With r2SCAN meta-GGA, we obtain for γ-Ni$_{31}$Si$_{12}$ a density of electronic states at ε$_{F}$ of 0.57 per eV per atom.

Calculations on CaCoSb2 (P4/nmm) (at 8 GPa) with DFT-LDA yield a net magnetization of 0.11 μ_B/atom.

Calculations on rhombohedral Al$_{4}$C$_{6}$Zr$_{3}$ (R-3m, no. 166) with r2SCAN meta-GGA yield a volumetric mass density of 4.76 g cm⁻³, a formation energy with respect to competing phases of 33 meV atom⁻¹, a cohesive energy per atom of 6.52 eV/atom and a DOS(E$_{F}$) of 0.15 per eV per atom.

With r2SCAN+rVV10, we obtain for triclinic C$_{24}$H$_{38}$N$_{4}$NiO$_{4}$P$_{2}$S$_{4}$ (P-1, no. 2) a C 2p orbital occupancy per atom of 2.8, a centroid of the occupied C 2p PDOS (E$_{VBM}$ = 0) of -5.65 eV, a P 3p orbital occupancy per atom of 1.4, a centroid of the occupied P 3p PDOS (E$_{VBM}$ = 0) of -6.07 eV, an O 2p orbital occupancy per atom of 4.6 and a centroid of the occupied O 2p PDOS (E$_{VBM}$ = 0) of -5.26 eV.

Calculations on trigonal Al$_{2}$Fe$_{9}$Zn (P-3m1, no. 164) with MACE-MPA-0 (machine-learned potential) yield a volume per atom of 12.0 Å³/atom.

Calculations on monoclinic BaEr$_{2}$O$_{10}$Si$_{3}$ (P2$_{1}$/m, no. 11) with r2SCAN meta-GGA (remark: without LO-TO splitting) yield a top zone-centre optical mode of 1070 cm^-1.

With r2SCAN meta-GGA, we obtain for orthorhombic Ge$_{2}$Hf$_{2}$IrRh (Pmc2$_{1}$, no. 26) an imaginary part of the interband dielectric function at 3 eV of 17 and an imaginary part of the interband dielectric function at 5 eV of 10.

Calculations on holes in the valence band of orthorhombic Sr(OH)$_{2}$·H$_{2}$O (Pmc2$_{1}$, no. 26) with r2SCAN + SOC yield a S (900 K, doping 1e+18 cm⁻³) of 827 μV/K, a S (900 K, doping 1e+19 cm⁻³) of 629 μV/K, a S (900 K, doping 1e+20 cm⁻³) of 431 μV/K and a S (900 K, doping 1e+21 cm⁻³) of 236 μV/K.